First-principles data

| Crystal | Symmetry | Case | Method | Remark | Result |
|---|---|---|---|---|---|
| cubic hafnium oxide (111)/trigonal InSiTe3(0001) heterojunction | - | - | r2SCAN+rVV10 with HSE06 band edges | - | valence band offset of HfO2 with respect to InSiTe3 -2.45 eV; conduction band offset of HfO2 with respect to InSiTe3 2.11 eV |
| tetragonal MnKCsF4 | I4mm | - | r2SCAN+U | - | density of states effective mass for electrons 0.50 m_0; effective conduction band density of states (300 K) 8.9e+18 cm⁻³; energy distance to the next-lowest conduction band with the same spin orientation 1.44 eV; hole mass 42 m_0; mdh* 26 m_0; valence band effective density of states Nv at 300 K 3.4e+21 cm⁻³ |
| cubic Cs3TeO4Cl | P-43m | - | DFT-HSE06 | - | calculated minimum direct energy gap 4.91 eV; calculated SOC-corrected band gap 4.86 eV; calculated smallest direct gap including spin–orbit coupling (SOC) 4.86 eV |
| triclinic manganic carbonate | P1 | - | r2SCAN+U | - | largest sphere-integrated spin magnetic moment 3.42 Bohr magnetons |
| La15GdO24 | C2 | (110) surface, ending in La3O4 over LaO2, from the bulk band edges | DFT-r2SCAN | - | surface IP 4.43 eV |
| monoclinic IrCa3C4 | C2/m | - | DFT-r2SCAN | - | N_3d(EF) of Ca in states/(eV·Ca atom) 0.22; N_5d(EF) of Ir in states/(eV·Ir atom) 0.23; N_2p(EF) of C in states/(eV·C atom) 0.18 |
| rhombohedral CaMg3C4O12 | R32 | - | DFT-r2SCAN | - | rms atomic displacement of calcium per Cartesian direction at 298 K 0.094 Å; rms atomic displacement of magnesium per Cartesian direction at 298 K 0.080 Å; rms atomic displacement of carbon per Cartesian direction at 298 K 0.078 Å; rms atomic displacement of oxygen per Cartesian direction at 298 K 0.102 Å |
| gallium phosphide (001) covered by nickel antimonide | - | - | r2SCAN with HSE06 band edges | this method failed a lab check: a barrier's change between two contacts on one III–V crystal; this method failed a lab check: a barrier's change between two nitrides or other such compounds on Si or Ge | Schottky barrier height for electrons 1.32 eV; Schottky barrier height for holes 0.92 eV |